According to r2SCAN, Ti2FeRu in Fm-3m has a unscreened plasma energy of free electrons of 4.10 eV, a lowest plasmon of 10.57 eV, a sunlight absorbed by an opaque piece of 43 %, a daylight through a 10 nm film of 9 % and a mean interband ε2 from 800 to 2500 nm of 17.

According to r2SCAN, monoclinic Sr4In5Ge2 in P2/m has a unscreened plasma energy of free electrons of 3.34 eV, a least unscreened plasma energy over polarisations of 2.87 eV, a lowest plasmon of 11.09 eV, a plasmonic quality −ε1/ε2 at 633 nm of 0.08, a sunlight absorbed by an opaque piece of 47 % and a daylight through a 10 nm film of 30 %.